DFT (r2SCAN) gives ordered Hf0.5Zr0.5MoSi [Cm, #8] a cell volume per atom of 16.5 Å³/atom.
r2SCAN+rVV10 gives Y3ZnTe [C2/m, #12] a plasma frequency ω_p of 2.02 eV, a root-mean-square Fermi velocity of 2.80 ×10⁵ m/s, a ρλ of 36.3 ×10⁻¹⁶ Ω m², a lowest plasma frequency ω_p of 0.99 eV, a largest principal plasma frequency of 3.17 eV and a product of resistivity and electron mean free path along the most favourable axis of 15.7 ×10⁻¹⁶ Ω m².
HSE06+BSE predicts that carbon disulphide [Cmce, #64] (pressure: 1.5 GPa) has an E_b^exc of the direct-exciton ground state of 1.848 eV and a lowest dipole-allowed exciton energy of 3.211 eV.
DFT (r2SCAN) predicts that ZnBeS2 [I-42d, #122] has a powder SHG coefficient of 5.04 pm/V, a maximum SHG coefficient d for parallel pump and harmonic polarizations of 6.88 pm/V and a Miller's delta of 0.066 pm/V.
DFT (r2SCAN) predicts that KNaTiO3 [C2/c, #15] has a dimensionless Fröhlich coupling strength for electrons of 7.93, a dimensionless Fröhlich hole–phonon coupling constant of 6.34 and an effective longitudinal optical phonon frequency of 57 meV.
DFT (PBEsol) gives AgHg2InS4 [Cm, #8] a Hill shear modulus of 15.52 GPa, an E_Hill of 42.71 GPa, a VRH Poisson's ratio of 0.376, a longitudinal wave velocity of the polycrystalline aggregate of 3.509 km/s, a S-wave velocity of the polycrystalline material of 1.564 km/s and a Debye temperature from elastic constants of 180.7 K.
DFT (PBEsol) predicts that N on the O site (N_O) in cubic perovskite BaNbO3 [Pm-3m, #221] (substituted fraction x = 1/24) has a N(E) within ~0.4 eV of E_F of 0.253 states/eV per atom.
DFT (r2SCAN) predicts that Sc6AuZn5 [Cmmm, #65] has a 3d-projected local density of states at the Fermi level per eV per scandium atom of 1.02, a 5d-projected local density of states at the Fermi level per eV per gold atom of 0.073 and a 3d-projected local density of states at the Fermi level per eV per zinc atom of 0.017.
hybrid DFT (HSE06) predicts that interstitial Ba in Ba3SiO5 [I4/mcm] (remark: further charges may be stable) has a (2+/0) thermodynamic transition level above the valence band edge of 4.01 eV and a (2+/0) thermodynamic transition level below the conduction band edge of 1.01 eV.
hybrid DFT (HSE06) gives BaSrAuBi [F-43m, #216] an optical dielectric constant of 19.1, a refraction index of 4.37, a birefringence magnitude of 0.000, a normal-incidence reflectance below the band gap of 0.394 and an electronic contribution to the polarizability of 27.3 Å³ per formula unit.
DFT (r2SCAN) predicts that ZnInGaO4 [Cmcm] has a Zn RMS displacement per axis at 298 K of 0.086 Å, an In RMS displacement per axis at 298 K of 0.066 Å, a Ga RMS displacement per axis at 298 K of 0.070 Å and an O RMS displacement per axis at 298 K of 0.081 Å.
DFT (r2SCAN) predicts that SrAl4Sb2O12 [I4/m, #87] has a Sr RMS displacement per axis at 298 K of 0.114 Å, an Al RMS displacement per axis at 298 K of 0.060 Å, a Sb RMS displacement per axis at 298 K of 0.052 Å and an O RMS displacement per axis at 298 K of 0.068 Å.